| compound | symmetry | method | cell volume V [Å³] | number of atoms in the cell | volume per atom [Å³] |
|---|---|---|---|---|---|
| KLiLu2O4 | Amm2, no. 38 | r²SCANh | 226.2 | 16 | 14.14 |